Simulation summary

* Rb2CeCl4F2 [C2/m]: r²SCAN+rVV10 shifted to the HSE06 gap direct absorption onset at α = 1 μm⁻¹ 3.47 eV, calculated onset–gap separation (E_onset − E_gap) 0.21 eV, direct absorption onset at α = 10 μm⁻¹ 3.62 eV, α_dir(589 nm) 0.00 per μm, ideal solar cell efficiency for a 0.5 μm thick absorber with direct absorption only 1.4 %
* monoclinic B2Er2Na2O7 [P21/c]: r²SCAN shifted to the HSE06 gap (remark: 4f levels left out) direct absorption onset at α = 1 μm⁻¹ 6.41 eV, calculated onset–gap separation (E_onset − E_gap) 0.26 eV, direct absorption onset at α = 10 μm⁻¹ 7.46 eV, α_dir(589 nm) 0.00 per μm, ideal solar cell efficiency for a 0.5 μm thick absorber with direct absorption only 0.0 %
* trigonal Br6LiTlZr [P-31c]: r²SCAN+rVV10 shifted to the HSE06 gap direct absorption onset at α = 1 μm⁻¹ 3.33 eV, calculated onset–gap separation (E_onset − E_gap) 0.36 eV, direct absorption onset at α = 10 μm⁻¹ 3.42 eV, α_dir(589 nm) 0.00 per μm, ideal solar cell efficiency for a 0.5 μm thick absorber with direct absorption only 2.1 %
* olivine cobalt(III) phosphate: r²SCAN+U shifted to the HSE06 gap direct absorption onset at α = 1 μm⁻¹ 3.00 eV, calculated onset–gap separation (E_onset − E_gap) 0.08 eV, direct absorption onset at α = 10 μm⁻¹ 3.12 eV, α_dir(589 nm) 0.00 per μm, ideal solar cell efficiency for a 0.5 μm thick absorber with direct absorption only 4.7 %
* MoOF [P3m1]: r²SCAN+U+rVV10 shifted to the HSE06 gap direct absorption onset at α = 1 μm⁻¹ 3.06 eV, calculated onset–gap separation (E_onset − E_gap) 0.02 eV, direct absorption onset at α = 10 μm⁻¹ 3.14 eV, α_dir(589 nm) 0.00 per μm, ideal solar cell efficiency for a 0.5 μm thick absorber with direct absorption only 3.9 %
* orthorhombic cobaltous carbonate [Pnma]: r²SCAN+U shifted to the HSE06 gap direct absorption onset at α = 1 μm⁻¹ 4.83 eV, calculated onset–gap separation (E_onset − E_gap) 0.08 eV, direct absorption onset at α = 10 μm⁻¹ 4.99 eV, α_dir(589 nm) 0.00 per μm, ideal solar cell efficiency for a 0.5 μm thick absorber with direct absorption only 0.0 %
* AuGaI2Br2 [P1]: r²SCAN+rVV10 shifted to the HSE06 gap direct absorption onset at α = 1 μm⁻¹ 3.64 eV, calculated onset–gap separation (E_onset − E_gap) 0.33 eV, direct absorption onset at α = 10 μm⁻¹ 3.92 eV, α_dir(589 nm) 0.00 per μm, ideal solar cell efficiency for a 0.5 μm thick absorber with direct absorption only 0.8 %
* orthorhombic BeCsGdS3 [Cmcm]: r²SCAN+rVV10 shifted to the HSE06 gap direct absorption onset at α = 1 μm⁻¹ 3.63 eV, calculated onset–gap separation (E_onset − E_gap) 0.12 eV, direct absorption onset at α = 10 μm⁻¹ 4.04 eV, α_dir(589 nm) 0.00 per μm, ideal solar cell efficiency for a 0.5 μm thick absorber with direct absorption only 0.7 %
* Ag2SO4 [I-42m]: r²SCAN shifted to the HSE06 gap direct absorption onset at α = 1 μm⁻¹ 4.11 eV, calculated onset–gap separation (E_onset − E_gap) 1.49 eV, direct absorption onset at α = 10 μm⁻¹ 5.86 eV, α_dir(589 nm) 0.00 per μm, ideal solar cell efficiency for a 0.5 μm thick absorber with direct absorption only 0.0 %
* orthorhombic CF2GdKO3 [Fddd]: r²SCAN shifted to the HSE06 gap direct absorption onset at α = 1 μm⁻¹ 6.96 eV, calculated onset–gap separation (E_onset − E_gap) 0.13 eV, direct absorption onset at α = 10 μm⁻¹ 8.22 eV, α_dir(589 nm) 0.00 per μm, ideal solar cell efficiency for a 0.5 μm thick absorber with direct absorption only 0.0 %
* orthorhombic F7In2Tl [Cmmm]: r²SCAN shifted to the HSE06 gap direct absorption onset at α = 1 μm⁻¹ 5.48 eV, calculated onset–gap separation (E_onset − E_gap) 0.35 eV, direct absorption onset at α = 10 μm⁻¹ 5.77 eV, α_dir(589 nm) 0.00 per μm, ideal solar cell efficiency for a 0.5 μm thick absorber with direct absorption only 0.0 %
* TlAlF4 [I4/mcm]: r²SCAN shifted to the HSE06 gap direct absorption onset at α = 1 μm⁻¹ 5.46 eV, calculated onset–gap separation (E_onset − E_gap) 0.05 eV, direct absorption onset at α = 10 μm⁻¹ 5.53 eV, α_dir(589 nm) 0.00 per μm, ideal solar cell efficiency for a 0.5 μm thick absorber with direct absorption only 0.0 %
* monoclinic CaCuGe2O6 [C2/c]: r²SCAN shifted to the HSE06 gap direct absorption onset at α = 1 μm⁻¹ 3.80 eV, calculated onset–gap separation (E_onset − E_gap) 0.23 eV, direct absorption onset at α = 10 μm⁻¹ 3.86 eV, α_dir(589 nm) 0.00 per μm, ideal solar cell efficiency for a 0.5 μm thick absorber with direct absorption only 0.2 %
* tetragonal Lu2MnO2Se2 [P-4m2]: r²SCAN shifted to the HSE06 gap direct absorption onset at α = 1 μm⁻¹ 3.29 eV, calculated onset–gap separation (E_onset − E_gap) 0.50 eV, direct absorption onset at α = 10 μm⁻¹ 3.40 eV, α_dir(589 nm) 0.00 per μm, ideal solar cell efficiency for a 0.5 μm thick absorber with direct absorption only 2.0 %
* (NH4)(N3) [Pmna]: r²SCAN+rVV10 shifted to the HSE06 gap direct absorption onset at α = 1 μm⁻¹ 5.87 eV, calculated onset–gap separation (E_onset − E_gap) 0.34 eV, direct absorption onset at α = 10 μm⁻¹ 6.02 eV, α_dir(589 nm) 0.00 per μm, ideal solar cell efficiency for a 0.5 μm thick absorber with direct absorption only 0.0 %
* BiP5O14 [Pnma]: r²SCAN shifted to the HSE06 gap+SOC direct absorption onset at α = 1 μm⁻¹ 5.91 eV, calculated onset–gap separation (E_onset − E_gap) 0.02 eV, direct absorption onset at α = 10 μm⁻¹ 5.91 eV, α_dir(589 nm) 0.00 per μm, ideal solar cell efficiency for a 0.5 μm thick absorber with direct absorption only 0.0 %